Calculated properties

Ca3Zn2V3O12 (space group I41/acd); r2SCAN+U; unit cell volume (160 atoms): 1925 Å³
BaSr₂Ga₃ (space group P1̄); SOGGA11; unit cell volume: 491.1 Å³; number of formula units Z: 2
Cs₂PdF₆ (space group Fm3̄m); DFT (PBEsol); unit cell volume (36 atoms): 717.5 Å³
FeNi₇ (space group Fm3̄m); r2SCAN meta-GGA; unit cell volume: 341.8 Å³; number of formula units Z: 4; volume per atom: 10.68 Å³
Cs₃Bi₂Br₉ perovskite; r2SCAN+D3(BJ)-ATM; unit cell volume: 539.9 Å³; number of formula units Z: 1
Ru₂IrCo₃Ni₂ (space group Pmmm); PET-OMat-S (machine-learned potential); unit cell volume (Z = 1): 96.86 Å³
Cu₂Ga₂SeSTe₂ (space group C2); DFT-LDA; unit cell volume: 364.9 Å³; number of formula units Z: 2; volume per atom: 22.81 Å³
Cs₇Ag₃ (space group P3̄m1); DFT (PBEsol); unit cell volume (Z = 1): 792.6 Å³
CaCoNb₂N₄ (space group Cmcm); r2SCAN meta-GGA; unit cell volume: 358.7 Å³; number of atoms in the cell: 32
SbAs₂TeSe₂ (space group P3̄m1); r2SCAN+D4; unit cell volume: 312.8 Å³; number of formula units Z: 2
TaWTi₂C₄ (space group C2/m); DFT (PBEsol); unit cell volume (Z = 2): 163.5 Å³; volume per atom: 10.22 Å³
CaCu₂Te₂ (space group R3̄m); optB86b-vdW; unit cell volume (hexagonal axes): 358.8 Å³; number of formula units Z: 3; volume per atom: 23.92 Å³